formula & symmetry & method & result \\
\hline
Ac2C2N & I41/amd & r2SCAN+rVV10 & cell volume V 790.0 Å³; number of formula units Z 8 \\
BaAlIn3 & I4mm & WC & conventional cell volume (10 atoms) 273.7 Å³ \\
GaAlPAs & R3m & MS2 & volume of the unit cell (hexagonal axes) 257.9 Å³; number of formula units Z 3 \\
Ti₂ZrMoN₄ & P6̄m2 & OFR2 & cell volume (8 atoms) 82.99 Å³ \\